Simulation summary

Crystal  Symmetry  Functional  Result
Tl₃Mn₂ScSe₆  C2/m, No. 12  r2SCAN meta-GGA  orbital-resolved DOS at E_F for Tl 6s (eV⁻¹ per Tl atom) 0.090; orbital-resolved DOS at E_F for Tl 6p (eV⁻¹ per Tl atom) 0.089; orbital-resolved DOS at E_F for Mn 3d (eV⁻¹ per Mn atom) 0.44; orbital-resolved DOS at E_F for Sc 3d (eV⁻¹ per Sc atom) 0.15; orbital-resolved DOS at E_F for Se 4p (eV⁻¹ per Se atom) 0.48
Fe₂Ge  I4/mmm, No. 139  r2SCAN meta-GGA  orbital-resolved DOS at E_F for Fe 3d (eV⁻¹ per Fe atom) 0.65; orbital-resolved DOS at E_F for Ge 4s (eV⁻¹ per Ge atom) 0.061; orbital-resolved DOS at E_F for Ge 4p (eV⁻¹ per Ge atom) 0.27
Ba₃Ga₂Sn₄  C2/m, No. 12  r2SCAN meta-GGA  orbital-resolved DOS at E_F for Ba 5d (eV⁻¹ per Ba atom) 0.61; orbital-resolved DOS at E_F for Ga 4s (eV⁻¹ per Ga atom) 0.069; orbital-resolved DOS at E_F for Ga 4p (eV⁻¹ per Ga atom) 0.43; orbital-resolved DOS at E_F for Sn 5s (eV⁻¹ per Sn atom) 0.017; orbital-resolved DOS at E_F for Sn 5p (eV⁻¹ per Sn atom) 0.32
Ca₅YMg₄  Pmmm, No. 47  r2SCAN meta-GGA  orbital-resolved DOS at E_F for Ca 3d (eV⁻¹ per Ca atom) 0.77; orbital-resolved DOS at E_F for Y 4d (eV⁻¹ per Y atom) 1.20
Ba₂SnN₂  Cmce, No. 64  r2SCAN meta-GGA  orbital-resolved DOS at E_F for Ba 5d (eV⁻¹ per Ba atom) 0.029; orbital-resolved DOS at E_F for Sn 5s (eV⁻¹ per Sn atom) 0.019; orbital-resolved DOS at E_F for Sn 5p (eV⁻¹ per Sn atom) 0.065; orbital-resolved DOS at E_F for N 2p (eV⁻¹ per N atom) 0.083
Mg5Zr3  Cmmm  r2SCAN meta-GGA  orbital-resolved DOS at E_F for Zr 4d (eV⁻¹ per Zr atom) 1.29
Sc₃FeAg  P2₁/m, No. 11  r2SCAN meta-GGA  orbital-resolved DOS at E_F for Sc 3d (eV⁻¹ per Sc atom) 0.74; orbital-resolved DOS at E_F for Fe 3d (eV⁻¹ per Fe atom) 0.42; orbital-resolved DOS at E_F for Ag 4d (eV⁻¹ per Ag atom) 0.039
Sr₂Pd₆Si  R3̄m, No. 166  r2SCAN meta-GGA  orbital-resolved DOS at E_F for Sr 4d (eV⁻¹ per Sr atom) 0.14; orbital-resolved DOS at E_F for Pd 4d (eV⁻¹ per Pd atom) 0.13; orbital-resolved DOS at E_F for Si 3p (eV⁻¹ per Si atom) 0.46
CaRhPtAl₅  Imm2, No. 44  r2SCAN meta-GGA  orbital-resolved DOS at E_F for Ca 3d (eV⁻¹ per Ca atom) 0.30; orbital-resolved DOS at E_F for Rh 4d (eV⁻¹ per Rh atom) 0.43; orbital-resolved DOS at E_F for Pt 5d (eV⁻¹ per Pt atom) 0.21; orbital-resolved DOS at E_F for Al 3p (eV⁻¹ per Al atom) 0.37
Ca₂Ni₂P  C2/c, No. 15  r2SCAN meta-GGA  orbital-resolved DOS at E_F for Ca 3d (eV⁻¹ per Ca atom) 0.31; orbital-resolved DOS at E_F for Ni 3d (eV⁻¹ per Ni atom) 0.56; orbital-resolved DOS at E_F for P 3p (eV⁻¹ per P atom) 0.37
Fe6RhIr3  P21/m  r2SCAN meta-GGA  orbital-resolved DOS at E_F for Fe 3d (eV⁻¹ per Fe atom) 0.53; orbital-resolved DOS at E_F for Rh 4d (eV⁻¹ per Rh atom) 0.20; orbital-resolved DOS at E_F for Ir 5d (eV⁻¹ per Ir atom) 0.17
Mg₂PdAu  P4/mmm, No. 123  r2SCAN meta-GGA  orbital-resolved DOS at E_F for Pd 4d (eV⁻¹ per Pd atom) 0.17; orbital-resolved DOS at E_F for Au 5d (eV⁻¹ per Au atom) 0.048
La₇GeP₅  Cmcm, No. 63  r2SCAN+rVV10  orbital-resolved DOS at E_F for La 5d (eV⁻¹ per La atom) 0.35; orbital-resolved DOS at E_F for La 4f (eV⁻¹ per La atom) 0.029; orbital-resolved DOS at E_F for Ge 4s (eV⁻¹ per Ge atom) 0.005; orbital-resolved DOS at E_F for Ge 4p (eV⁻¹ per Ge atom) 0.13; orbital-resolved DOS at E_F for P 3p (eV⁻¹ per P atom) 0.041
Al2IrO6  P42/mnm  r2SCAN meta-GGA  orbital-resolved DOS at E_F for Al 3p (eV⁻¹ per Al atom) 0.007; orbital-resolved DOS at E_F for Ir 5d (eV⁻¹ per Ir atom) 0.46; orbital-resolved DOS at E_F for O 2p (eV⁻¹ per O atom) 0.11
Sr₂IrPdGa₄  Amm2, No. 38  r2SCAN meta-GGA  orbital-resolved DOS at E_F for Sr 4d (eV⁻¹ per Sr atom) 0.40; orbital-resolved DOS at E_F for Ir 5d (eV⁻¹ per Ir atom) 0.56; orbital-resolved DOS at E_F for Pd 4d (eV⁻¹ per Pd atom) 0.16; orbital-resolved DOS at E_F for Ga 4s (eV⁻¹ per Ga atom) 0.052; orbital-resolved DOS at E_F for Ga 4p (eV⁻¹ per Ga atom) 0.44
Cr₂Pd₉Te  P4/mmm, No. 123  r2SCAN meta-GGA  orbital-resolved DOS at E_F for Cr 3d (eV⁻¹ per Cr atom) 1.52; orbital-resolved DOS at E_F for Pd 4d (eV⁻¹ per Pd atom) 1.03; orbital-resolved DOS at E_F for Te 5s (eV⁻¹ per Te atom) 0.057; orbital-resolved DOS at E_F for Te 5p (eV⁻¹ per Te atom) 0.82
Ti₄VN₄  I4/m, No. 87  r2SCAN meta-GGA  orbital-resolved DOS at E_F for Ti 3d (eV⁻¹ per Ti atom) 0.50; orbital-resolved DOS at E_F for V 3d (eV⁻¹ per V atom) 0.73; orbital-resolved DOS at E_F for N 2p (eV⁻¹ per N atom) 0.079
Mg₃PdAg₂  P4/mmm, No. 123  r2SCAN meta-GGA  orbital-resolved DOS at E_F for Pd 4d (eV⁻¹ per Pd atom) 0.15; orbital-resolved DOS at E_F for Ag 4d (eV⁻¹ per Ag atom) 0.027
La₃Ru₂Ga₃  C2/m, No. 12  r2SCAN meta-GGA  orbital-resolved DOS at E_F for La 5d (eV⁻¹ per La atom) 0.38; orbital-resolved DOS at E_F for La 4f (eV⁻¹ per La atom) 0.078; orbital-resolved DOS at E_F for Ru 4d (eV⁻¹ per Ru atom) 0.58; orbital-resolved DOS at E_F for Ga 4s (eV⁻¹ per Ga atom) 0.039; orbital-resolved DOS at E_F for Ga 4p (eV⁻¹ per Ga atom) 0.40
GdPtSn  P6̄2m, No. 189  r2SCAN meta-GGA  orbital-resolved DOS at E_F for Gd 5d (eV⁻¹ per Gd atom) 0.36; orbital-resolved DOS at E_F for Gd 4f (eV⁻¹ per Gd atom) 0.020; orbital-resolved DOS at E_F for Pt 5d (eV⁻¹ per Pt atom) 0.13; orbital-resolved DOS at E_F for Sn 5s (eV⁻¹ per Sn atom) 0.026; orbital-resolved DOS at E_F for Sn 5p (eV⁻¹ per Sn atom) 0.16
VMoZn₄  F4̄3m, No. 216  r2SCAN meta-GGA  orbital-resolved DOS at E_F for V 3d (eV⁻¹ per V atom) 0.62; orbital-resolved DOS at E_F for Mo 4d (eV⁻¹ per Mo atom) 0.65; orbital-resolved DOS at E_F for Zn 3d (eV⁻¹ per Zn atom) 0.014
K2SrSn4  C2/c  r2SCAN meta-GGA  orbital-resolved DOS at E_F for Sr 4d (eV⁻¹ per Sr atom) 0.098; orbital-resolved DOS at E_F for Sn 5s (eV⁻¹ per Sn atom) 0.019; orbital-resolved DOS at E_F for Sn 5p (eV⁻¹ per Sn atom) 0.15
Y₂Ni₄Ga₃  Cmce, No. 64  r2SCAN meta-GGA  orbital-resolved DOS at E_F for Y 4d (eV⁻¹ per Y atom) 0.56; orbital-resolved DOS at E_F for Ni 3d (eV⁻¹ per Ni atom) 0.51; orbital-resolved DOS at E_F for Ga 4s (eV⁻¹ per Ga atom) 0.043; orbital-resolved DOS at E_F for Ga 4p (eV⁻¹ per Ga atom) 0.38
ScMnRhPd  F-43m  r2SCAN meta-GGA  orbital-resolved DOS at E_F for Sc 3d (eV⁻¹ per Sc atom) 0.38; orbital-resolved DOS at E_F for Mn 3d (eV⁻¹ per Mn atom) 0.19; orbital-resolved DOS at E_F for Rh 4d (eV⁻¹ per Rh atom) 0.25; orbital-resolved DOS at E_F for Pd 4d (eV⁻¹ per Pd atom) 0.22
ZrNbW₁₄  Cmmm, No. 65  r2SCAN meta-GGA  orbital-resolved DOS at E_F for Zr 4d (eV⁻¹ per Zr atom) 0.23; orbital-resolved DOS at E_F for Nb 4d (eV⁻¹ per Nb atom) 0.27; orbital-resolved DOS at E_F for W 5d (eV⁻¹ per W atom) 0.29
VRh₅In₄  P4/mmm, No. 123  r2SCAN meta-GGA  orbital-resolved DOS at E_F for V 3d (eV⁻¹ per V atom) 1.30; orbital-resolved DOS at E_F for Rh 4d (eV⁻¹ per Rh atom) 0.58; orbital-resolved DOS at E_F for In 5s (eV⁻¹ per In atom) 0.024; orbital-resolved DOS at E_F for In 5p (eV⁻¹ per In atom) 0.19
YTaGe  I4/mmm  r2SCAN meta-GGA  orbital-resolved DOS at E_F for Y 4d (eV⁻¹ per Y atom) 0.52; orbital-resolved DOS at E_F for Ta 5d (eV⁻¹ per Ta atom) 0.74; orbital-resolved DOS at E_F for Ge 4s (eV⁻¹ per Ge atom) 0.007; orbital-resolved DOS at E_F for Ge 4p (eV⁻¹ per Ge atom) 0.19
Hf4MoIr3  I4/mmm  r2SCAN meta-GGA  orbital-resolved DOS at E_F for Hf 5d (eV⁻¹ per Hf atom) 0.27; orbital-resolved DOS at E_F for Mo 4d (eV⁻¹ per Mo atom) 0.20; orbital-resolved DOS at E_F for Ir 5d (eV⁻¹ per Ir atom) 0.30
SrY₅S₆  C2/m, No. 12  r2SCAN meta-GGA  orbital-resolved DOS at E_F for Sr 4d (eV⁻¹ per Sr atom) 0.31; orbital-resolved DOS at E_F for Y 4d (eV⁻¹ per Y atom) 0.74; orbital-resolved DOS at E_F for S 3p (eV⁻¹ per S atom) 0.067
Pd₂AgZn₅  I4/mmm, No. 139  r2SCAN meta-GGA  orbital-resolved DOS at E_F for Pd 4d (eV⁻¹ per Pd atom) 0.19; orbital-resolved DOS at E_F for Ag 4d (eV⁻¹ per Ag atom) 0.040; orbital-resolved DOS at E_F for Zn 3d (eV⁻¹ per Zn atom) 0.006
CrCo₂ZnN  P4/mmm, No. 123  r2SCAN meta-GGA  orbital-resolved DOS at E_F for Cr 3d (eV⁻¹ per Cr atom) 0.94; orbital-resolved DOS at E_F for Co 3d (eV⁻¹ per Co atom) 0.55; orbital-resolved DOS at E_F for Zn 3d (eV⁻¹ per Zn atom) 0.006; orbital-resolved DOS at E_F for N 2p (eV⁻¹ per N atom) 0.096
Sr3BiFe2O9  P-3m1  r2SCAN+U  orbital-resolved DOS at E_F for Sr 4d (eV⁻¹ per Sr atom) 0.001; orbital-resolved DOS at E_F for Bi 6s (eV⁻¹ per Bi atom) 0.025; orbital-resolved DOS at E_F for Bi 6p (eV⁻¹ per Bi atom) 0.010; orbital-resolved DOS at E_F for Fe 3d (eV⁻¹ per Fe atom) 0.11; orbital-resolved DOS at E_F for O 2p (eV⁻¹ per O atom) 0.075